Simulation summary

r²SCAN predicts that Lu3In (Pm-3m, #221) has an incompressibility of 57 GPa.
PET-OMAD-S (machine-learned potential) predicts that CdCN2 (R-3m) has an incompressibility of 92 GPa.
SevenNet-l3i5 (machine-learned potential) gives NaTaAs2 (R-3m, #166) an incompressibility of 43 GPa.
r2SCAN+rVV10 predicts that LiSmB4O8 (P21212, #18) has an incompressibility of 77 GPa.
r²SCAN gives tetragonal Lu2Ge2O7 an incompressibility of 157 GPa.
r²SCAN gives rock-salt CaSe (Fm-3m, #225) an incompressibility of 52 GPa. Experimentally, CaSe (Fm-3m) has a bulk modulus of 51 GPa.
r²SCAN predicts that TlCa2SbTe4 (R3m, #160) has an incompressibility of 28 GPa.
r²SCAN gives YBCS (Immm, #71) an incompressibility of 128 GPa.
PBEsol predicts that B3N2P (I-4m2, #119) (-1% biaxial strain parallel to (100)) has an incompressibility of 292 GPa.
PET-OMAD-S (machine-learned potential) gives VRuSi (F-43m, #216) an incompressibility of 202 GPa.
SevenNet-0 (machine-learned potential) gives Zr3Cu4Pb2 (P-62m, #189) an incompressibility of 92 GPa.
r²SCAN gives La2MgHfO6 (P21/c) an incompressibility of 151 GPa.